Computed values

## Nb₃Ru₆In₂Ga (space group Immm)
DFT-LDA results
remark: doubtful: it includes the strain energy of another functional's geometry
alloy formation enthalpy from the Fm3̄m parent compounds NbRu₂Ga and NbRu₂In: 6.816 meV atom⁻¹